Calculated properties

Crystal & Symmetry & Theory & Unit cell volume (164 atoms) [Å³] \\
\hline
Mn$_{15}$Si$_{26}$ & I$\bar{4}$2d, #122 & HSE06+D3 & 1899 \\